Calculated properties

| compound | space group | functional | remark | result |
|---|---|---|---|---|
| Cu2HgBr2ClI | #1 | PBEsol | - | unit cell volume 191.6 Å³; number of formula units Z 1; volume per atom 27.37 Å³ |
| BOCl | P21/c | r²SCAN+D4 | - | unit cell volume (Z = 4) 161.6 Å³ |
| AgIn2AlSb2Te2 | #115 | r²SCAN+rVV10 | - | unit cell volume 261.0 Å³; number of formula units Z 1 |
| Ag-Sn compound AgSn | #11 | r2SCAN | - | unit cell volume 87.85 Å³; number of atoms in the cell 4 |
| manganese iron aluminum boride Mn3FeAl2B4 | #8 | SevenNet-l3i5 (machine-learned potential) | - | unit cell volume 181.5 Å³; number of atoms in the cell 20; volume per atom 9.077 Å³ |
| CaAl2Si2-type BaMg2As2 | - | r2SCAN | - | unit cell volume 135.2 Å³; number of atoms in the cell 5; volume per atom 27.03 Å³ |
| titanium tantalum palladium silicide TiTaPd2Si2 | #38 | TM | doubtful: it relaxed to a cell whose proportions differ from the given one's by over 8% | unit cell volume 179.0 Å³; number of formula units Z 2 |
| SnHfGe2 | R3m | PET-OMat-S (machine-learned potential) | - | unit cell volume (hexagonal axes, 12 atoms) 354.8 Å³ |
| Pt-Ni compound PtNi3 | #12 | MEAM (force field) | - | unit cell volume 191.5 Å³; number of formula units Z 4; volume per atom 11.97 Å³ |
| rubidium tin phosphide Rb4SnP2 | #166 | r²SCAN+SOC | - | unit cell volume (hexagonal axes, 21 atoms) 868.9 Å³ |
| SrZrO3 (strontium zirconium trioxide) | #99 | SevenNet-l3i5 (machine-learned potential) | - | unit cell volume (Z = 1) 74.47 Å³; volume per atom 14.89 Å³ |
| palladium cobalt silicide PdCoSi2 | #31 | MACE-MPA-0 (machine-learned potential) | - | unit cell volume (Z = 2) 105.7 Å³ |
| Hg4Zn6Te5SSe4 | #6 | PBE | - | unit cell volume (20 atoms) 578.5 Å³ |
| potassium lead oxide K2Pb2O3 | #199 | r²SCAN+rVV10 | - | unit cell volume 582.1 Å³; number of formula units Z 4 |
| Zr4SiGe | Imma | HSE06 | - | unit cell volume 474.1 Å³; number of formula units Z 4; volume per atom 19.75 Å³ |
| titanium tantalum germanide Ti2TaGe6 | #21 | r2SCAN | - | unit cell volume 285.0 Å³; number of atoms in the cell 18; volume per atom 15.83 Å³ |